Q: What does HSE give for Ti2V2Cr (space group #69)?
A: The unit cell volume is 286.3 Å³, the number of atoms in the cell is 20 and the volume per atom is 14.32 Å³.

Q: What does r²SCAN give for ThGe (space group #109)?
A: The conventional cell volume (Z = 4) is 227.6 Å³.

Q: What does GGA-PBE give for 2H-silicon carbide?
A: The volume of the conventional unit cell (4 atoms) is 41.99 Å³.

Q: What does r²SCAN+U give for La5V2O12 (space group #5)?
A: The unit-cell volume is 572.7 Å³ and the number of atoms in the cell is 38.

Q: What does GGA-PBEsol give for ordered Cd0.75Hg0.25Se (space group #6)?
A: The volume of the conventional unit cell (8 atoms) is 226.3 Å³.

Q: What does HSE12 give for Fe3PdP (space group #221)?
A: The volume of the unit cell (Z = 1) is 78.54 Å³.

Task: estimate the r²SCAN result for LiCa4Ge3 (space group #140).
Answer: unit cell volume (32 atoms) 833.3 Å³ and volume per atom 26.04 Å³

Task: estimate the GGA-PBEsol result for ordered Mg0.5Hg0.5O (space group #156).
Answer: cell volume V 57.60 Å³ and number of atoms in the cell 4

Q: What does r²SCAN give for Zn3S2Se (space group Cm)?
A: The cell volume V is 494.2 Å³ and the number of formula units Z is 4.

Q: What does GGA-PBEsol give for Cu5Si (space group C2/m)?
A: The cell volume (12 atoms) is 137.7 Å³ and the volume per atom is 11.48 Å³.

Q: What does PET-OMat-S+D3(BJ) (machine-learned potential) give for MgPbCl2Br2 (space group #8)?
A: The volume of the unit cell (12 atoms) is 342.3 Å³ and the volume per atom is 28.52 Å³.

Q: What does r²SCAN give for Li2MgH4 (space group #74)?
A: The volume of the conventional unit cell is 273.6 Å³ and the number of formula units Z is 4.

Task: estimate the GFN1-xTB (tight binding) result for InAl2P3 (space group #9).
Answer: cell volume (24 atoms) 551.2 Å³ and volume per atom 22.97 Å³

Q: What does PET-OMat-S (machine-learned potential) give for AlGa4NP4 (space group #160)?
A: The volume of the conventional unit cell (hexagonal axes) is 561.9 Å³ and the number of atoms in the cell is 30.

Q: What does HSEsol give for IrNi5 (space group #189) (remark: doubtful)?
A: The unit-cell volume (Z = 1) is 68.33 Å³.

Q: What does r²SCAN give for Zr8Mo (space group I4/mmm)?
A: The volume of the unit cell is 399.1 Å³ and the number of atoms in the cell is 18.

Q: What does PBE+U give for Tl4MnBiF9 (space group #26)?
A: The conventional cell volume is 580.5 Å³ and the number of atoms in the cell is 30.

Q: What does r²SCAN+D3(BJ)-ATM give for C18Br6 (space group #43)?
A: The unit cell volume is 3748 Å³, the number of formula units Z is 8 and the volume per atom is 19.52 Å³.

Q: What does HSE give for HfAu2Ga (space group P4/mmm)?
A: The cell volume (4 atoms) is 73.38 Å³ and the volume per atom is 18.35 Å³.

Task: estimate the r²SCAN+SOC result for MgRhAgGa (space group #216).
Answer: cell volume 243.6 Å³ and number of formula units Z 4

Task: estimate the r²SCAN result for Mg2VO3 (space group #71).
Answer: unit cell volume 113.7 Å³ and number of formula units Z 2

Q: What does r²SCAN+rVV10 give for gallium monoiodide (space group #63)?
A: The unit-cell volume (Z = 4) is 253.4 Å³.

Task: estimate the GGA-PBEsol result for Ca2BrF3 (space group Pn-3m).
Answer: volume of the unit cell 217.8 Å³ and number of formula units Z 2

Q: What does MS2 give for molybdenum (space group #229)?
A: The volume of the unit cell is 31.00 Å³ and the number of atoms in the cell is 2.

Task: estimate the r²SCAN result for ordered Sn0.25Si0.75 (space group #115).
Answer: unit cell volume (4 atoms) 93.54 Å³

Q: What does r²SCAN give for Ca7GeTe8F48 (space group #44)?
A: The cell volume V (128 atoms) is 2426 Å³.

Q: What does PET-MAD-S 1.6+D3(BJ) (machine-learned potential) give for Al2Te2BrI (space group #1)?
A: The volume of the conventional unit cell is 212.5 Å³ and the number of formula units Z is 1.

Q: What does r²SCAN give for ZrTiAg (space group P4/nmm)?
A: The volume of the unit cell is 115.0 Å³ and the number of atoms in the cell is 6.

Task: estimate the GGA-PBEsol result for Pb2GeBeTe4 (space group Cmmm).
Answer: unit cell volume 465.3 Å³ and number of formula units Z 2

Q: What does r²SCAN give for TiWO4 (space group #13)?
A: The cell volume (Z = 2) is 127.2 Å³.

Task: estimate the r²SCAN result for Mg14ZnAl (space group #123).
Answer: volume of the conventional unit cell 343.4 Å³ and number of formula units Z 1

Task: estimate the PBE+D3 result for manganese germanium diphosphide chalcopyrite (remark: D3 may have made this false).
Answer: conventional cell volume 309.9 Å³ and number of atoms in the cell 16